Calculated properties

Task: estimate the PBE result for Ba2Cl5Cs [I4/mcm, #140].
Answer: magnetic moment 0.00 μB per formula unit

Q: What does r2SCAN give for U2N2S [P-3m1]?
A: The total magnetic moment is 0.00 μB/formula unit.

Task: estimate the r2SCAN+U+rVV10 result for CoBr2·4H2O [P21/c, #14].
Answer: magnetic moment 3.0 μB per formula unit

Q: What does r2SCANh give for CuGaS4Sn [I-4, #82]?
A: The magnetic moment per formula unit is 0.00 μB.

Task: estimate the r2SCAN result for Co2Pd3Sn4Ti4 [P42/nmc, #137] (remark: the magnetic order is undecided).
Answer: net magnetic moment 2.07 μB/formula unit

Task: estimate the r2SCAN+rVV10 result for SeSi [C2/m, #12].
Answer: total spin moment 0.00 μB/formula unit

Q: What does r2SCAN+rVV10 give for Pb2Se4Si [Pnma, #62]?
A: The total magnetic moment per formula unit is 0.00 μB.

Q: What does r2SCAN give for CuO8Ta3 [C2/c, #15]?
A: The total magnetic moment per formula unit is 0.00 μB.

Task: estimate the r2SCAN+rVV10 result for Ba3P2Se8 [C2/c, #15].
Answer: magnetic moment 0.00 μB per formula unit

Task: estimate the LDA result for FeV2 [I4/mmm, #139].
Answer: total spin moment 0.13 μB per formula unit

Task: estimate the HSE06 result for Sc3CoPd2Ag3Zn3 [Imm2] (remark: another spin order may be lower).
Answer: net magnetic moment 1.37 μB per formula unit

Q: What does SCAN give for C3N6Sc2 [R-3c, #167]?
A: The net magnetic moment is 0.00 μB per formula unit.

Q: What does r2SCAN give for Au2MgMn3Te12 [P2/m, #10] (remark: the magnetic order is undecided)?
A: The net magnetic moment is 13.00 μB per formula unit.

Task: estimate the HSE06+D3 result for In2SSn [I-42d, #122].
Answer: net magnetic moment 0.00 μB/formula unit

Task: estimate the r2SCAN result for Co5Cu2 [R-3m, #166] (remark: another spin order may be lower).
Answer: net magnetic moment 8.89 μB/formula unit

Q: What does r2SCAN give for Sr3Zn5 [Fdd2, #43]?
A: The total spin moment per formula unit is 0.00 μB.